{"formula": "PtBaF", "sg": "R-3m", "xc": "r2SCAN+rVV10", "calculated lowest direct band-gap energy E_dir [eV]": 1.246}
{"formula": "C20H30Se", "sg": "C2", "xc": "r2SCAN+rVV10", "effective mass of electrons [m_e]": 2.20}
{"formula": "Co3Fe5", "sg": "Pmmm", "xc": "r²SCAN", "d_NN(Fe–Co) [angstrom]": 2.45, "shortest Fe–Fe bond length [angstrom]": 2.46}
{"formula": "Ag10Si3S11", "sg": "P-1", "xc": "r2SCAN shifted to the HSE06 gap", "calculated absorption edge offset above E_g [eV]": 0.68, "lowest photon energy with direct absorption coefficient α_dir ≥ 10 μm⁻¹ [eV]": 3.43, "α at 589 nm (direct transitions only) [per μm]": 0.00, "photovoltaic efficiency limit of a 0.5 μm film from direct optical transitions [%]": 8.0}
{"formula": "C30H18N6O4S12", "sg": "P-1", "xc": "r2SCAN+rVV10 shifted to the HSE06 gap", "refractive index n_b at 589 nm": 1.86, "index of refraction at 589 nm for light polarized 6° from the c-axis": 2.30, "refractive index at 589 nm for light polarized almost perpendicular to the bc plane": 3.19}
{"formula": "CrO2", "sg": "C2/m", "xc": "HSE", "calculated energy gap [eV]": 0.29}
{"formula": "Zn2Pt6N", "sg": "Fm-3m", "xc": "HSE", "volume [Å³/atom]": 14.3}
{"formula": "mercuric oxide(20-21) surface", "sg": "P3221", "case": "outermost layer O, subsurface half a plane of Hg and Hg, from the bulk band edges", "xc": "r2SCAN+rVV10", "E_vac − E_VBM [eV]": 6.39}
{"formula": "amorphous Si70P30 oxide", "xc": "r2SCAN+rVV10", "remark": "a learned potential made the glass", "electronic contribution to the dielectric constant": 2.26, "relative permittivity ε_r (static)": 4.32}
{"formula": "Zn4CuBa", "sg": "C2/m", "xc": "r²SCAN", "ε″ (interband, 3 eV)": 9.4, "ε″ (interband, 5 eV)": 3.9}
{"formula": "crystalline Cu3W/amorphous ZrO2 gate stack, with 7 O/nm² at the interface", "xc": "r²SCAN", "remark": "a learned potential made the glass; this method failed its lab check", "effective work function [eV]": 4.477}
{"formula": "C4H15N5O5S", "sg": "P-1", "xc": "r2SCAN+rVV10", "C 2p orbital occupancy per atom": 2.5, "VBM-referenced center of mass of the occupied C 2p partial DOS [eV]": -5.25, "H 1s orbital occupancy per atom": 0.5, "VBM-referenced center of mass of the occupied H 1s partial DOS [eV]": -6.10, "O 2p orbital occupancy per atom": 4.9, "VBM-referenced center of mass of the occupied O 2p partial DOS [eV]": -2.59}
{"formula": "Sb2SiTe4", "sg": "R-3m", "case": "holes", "xc": "r2SCAN+SOC", "remark": "The undoped crystal's own electrons and holes change the coefficient by 10 μV/K or more up to 10¹⁸ per cm³ at 300 K, up to 10¹⁹ at 600 K and up to 10²⁰ at 900 K, and the second set's often at heavier doping and lower temperature too. Those values hang on the gap, and on giving electrons and holes the same relaxation time. r2SCAN usually makes a gap too narrow. HSE06 gives these bands a gap of 0.13 eV", "S at carrier concentration 1e+18 cm⁻³ and T = 600 K [μV K⁻¹]": 80, "S at carrier concentration 1e+19 cm⁻³ and T = 600 K [μV K⁻¹]": 148, "S at carrier concentration 1e+20 cm⁻³ and T = 600 K [μV K⁻¹]": 195, "S at carrier concentration 1e+21 cm⁻³ and T = 600 K [μV K⁻¹]": 67}
{"formula": "C12H24CuN10O8", "sg": "P-1", "xc": "r2SCAN+rVV10", "mean Bader atomic volume of copper [Å3]": 9.5, "mean Bader atomic volume of carbon [Å3]": 9.5, "mean Bader atomic volume of oxygen [Å3]": 18.2, "mean Bader atomic volume of nitrogen [Å3]": 13.5, "mean Bader atomic volume of hydrogen [Å3]": 3.2}
{"formula": "Al2ZnAu4Cu", "sg": "R-3m", "xc": "r²SCAN", "Drude plasma frequency [eV]": 8.77, "root-mean-square Fermi velocity [×10⁵ m/s]": 14.6, "ρ_0 × λ [×10⁻¹⁶ Ω m²]": 9.47, "lowest Drude plasma frequency [eV]": 8.68, "ω_p,max [eV]": 8.82, "resistivity scaling figure of merit ρλ for the best axis [×10⁻¹⁶ Ω m²]": 9.28}
{"formula": "Sc2Zr", "sg": "C2/m", "xc": "r²SCAN", "formation energy [eV atom⁻¹]": 0.00}